Computed values

r²SCAN gives TmAgSn (P-62m, hexagonal) a colour CIELAB (L*) of 76, a colour CIELAB (a*) of -2, a colour CIELAB (b*) of -1 and a colour CIELAB (C*) of 3.

r²SCAN predicts that La2Pd3PtGa2 (P3m1, trigonal) has a colour CIELAB (L*) of 70, a colour CIELAB (a*) of 7, a colour CIELAB (b*) of 1 and a colour CIELAB (C*) of 8.

r²SCAN gives Y6Mg23Sn (Fm-3m) a colour CIELAB (L*) of 85, a colour CIELAB (a*) of -1, a colour CIELAB (b*) of -1 and a colour CIELAB (C*) of 2.

r2SCAN+rVV10 gives Y4BiTe2Se (P2/m, monoclinic) a colour CIELAB (L*) of 58, a colour CIELAB (a*) of 1, a colour CIELAB (b*) of 0.00 and a colour CIELAB (C*) of 1.

r²SCAN gives Mg5Ag5Zn2 (R-3m) a colour CIELAB (L*) of 83, a colour CIELAB (a*) of 4, a colour CIELAB (b*) of -7 and a colour CIELAB (C*) of 8.

r²SCAN gives FeAu4 (I4/mmm, tetragonal) a colour CIELAB (L*) of 80, a colour CIELAB (a*) of 8, a colour CIELAB (b*) of 2 and a colour CIELAB (C*) of 9.

r²SCAN predicts that Hf2C (Pnma) has a colour CIELAB (L*) of 67, a colour CIELAB (a*) of 4, a colour CIELAB (b*) of 2 and a colour CIELAB (C*) of 4.

r²SCAN predicts that IrZn4 (C2/c) has a colour CIELAB (L*) of 77, a colour CIELAB (a*) of -1, a colour CIELAB (b*) of 4 and a colour CIELAB (C*) of 4.